According to MACE-MPA-0 (machine-learned potential), Co5RuTaAl [Pmm2] has a volume of the conventional unit cell (8 atoms) of 98.03 Å³.
At the r2SCAN+D3(BJ) level, MgCaP2Te5Se [P1] shows a conventional cell volume of 305.0 Å³, a number of formula units Z of 1 and a volume per atom of 30.50 Å³.
According to rVV10, Hg2Sn2SeTe3 [R3m] has a cell volume V (hexagonal axes, 24 atoms) of 723.0 Å³.
According to r2SCAN meta-GGA, MgDyCsSe3 [Cmcm] has a volume of the conventional unit cell (Z = 4) of 762.7 Å³.
At the Stillinger-Weber (force field) level, Hg3CdSeTe3 [Cm] shows a cell volume of 515.5 Å³ and a number of atoms in the cell of 16.
At the PBEsol+D3(BJ) level, Cd4Sb2S [I4/mmm] shows a unit cell volume of 358.4 Å³ and a number of formula units Z of 2.
At the SevenNet-l3i5 (machine-learned potential) level, HfTiC2 [Pmmn] shows a unit cell volume of 91.58 Å³ and a number of formula units Z of 2.
According to GGA-PBE, chalcopyrite copper aluminium disulphide [I-42d] has a unit cell volume of 300.5 Å³, a number of formula units Z of 4 and a volume per atom of 18.78 Å³.
At the HSE06 hybrid DFT level, Cd3LiRbO4 [Cm] shows a cell volume of 280.7 Å³ and a number of formula units Z of 2.
At the r2SCAN+D4 level, Zn2Cd4Se3STe2 [C2] shows a unit cell volume (Z = 2) of 665.8 Å³.
According to GGA-PBEsol, SnSi4 [R3m] has a cell volume (hexagonal axes) of 678.5 Å³, a number of formula units Z of 6 and a volume per atom of 22.62 Å³.
At the r2SCAN+U level, FeMgLiF6 [P312] shows a unit cell volume of 99.63 Å³ and a number of atoms in the cell of 9.
According to r2SCAN meta-GGA, cubic BAs [F-43m] has a unit-cell volume (8 atoms) of 109.7 Å³.
At the r2SCAN meta-GGA level, europium diselenide [I4/mcm] shows a unit cell volume of 313.4 Å³ and a number of formula units Z of 4.
According to r2SCAN+U, Mn2BeO4 [I4_1/amd] has a cell volume (Z = 4) of 261.5 Å³ and a volume per atom of 9.340 Å³.
At the r2SCAN+rVV10 level, InCuCs2Cl6 [I4/mmm] shows a unit-cell volume of 526.6 Å³ and a number of formula units Z of 2.
According to optB88-vdW, TiZr4N5 [R-3m] has a cell volume (hexagonal axes) of 349.2 Å³ and a number of formula units Z of 3.
According to PET-OMat-S (machine-learned potential), Mn2CoFe [Fm-3m] has a volume of the conventional unit cell of 180.0 Å³ and a number of formula units Z of 4.
According to r2SCAN meta-GGA, Cu3YSb2 [P-3m1] has a cell volume (Z = 1) of 114.4 Å³ and a volume per atom of 19.06 Å³.
According to MACE-MPA-0 (machine-learned potential), ditantalum pentoxide [Cmmm] has a cell volume (14 atoms) of 198.8 Å³ and a volume per atom of 14.20 Å³.
According to r2SCAN meta-GGA, MoTl2Cl6 [I4/mmm] has a cell volume V (18 atoms) of 487.1 Å³ and a volume per atom of 27.06 Å³.
At the r2SCAN meta-GGA level, Al4CuCo5 [P4/mmm] shows a volume of the unit cell of 113.2 Å³ and a number of formula units Z of 1.
According to r2SCAN+rVV10, Al2Au3PdZr2 [P3m1] has a unit cell volume of 143.4 Å³, a number of formula units Z of 1 and a volume per atom of 17.93 Å³.
At the PET-MAD-S 1.6+D3(BJ) (machine-learned potential) level, RhTlF6 [R-3] shows a unit-cell volume (hexagonal axes) of 315.7 Å³ and a number of formula units Z of 3.
According to r2SCAN meta-GGA, AgNi2La4 [Cmcm] has a volume of the conventional unit cell of 789.3 Å³ and a number of atoms in the cell of 28.
At the GGA-PBE level, GaLiAs2O7 [C2] shows a volume of the conventional unit cell (Z = 2) of 261.0 Å³.
At the HSE06 hybrid DFT level, ferroelectric sodium nitrite shows a volume of the unit cell (Z = 2) of 108.1 Å³ and a volume per atom of 13.51 Å³.
At the HISS level, chalcopyrite cadmium germanium diarsenide [I-42d] shows a unit cell volume (Z = 4) of 397.0 Å³ and a volume per atom of 24.81 Å³.
At the r2SCAN+U+rVV10 level, FePbCl5 [C2/c] shows a unit-cell volume (28 atoms) of 891.0 Å³.
At the r2SCAN meta-GGA level, ruthenium(IV) sulfide [Pnnm] shows a cell volume (Z = 2) of 92.24 Å³.
At the GGA-PBEsol level, Nb2TaHfN4 [R-3m] shows a unit cell volume (hexagonal axes, 24 atoms) of 256.9 Å³.
At the r2SCAN meta-GGA level, ReNb2Ta [Fm-3m] shows a cell volume V (16 atoms) of 270.9 Å³ and a volume per atom of 16.93 Å³.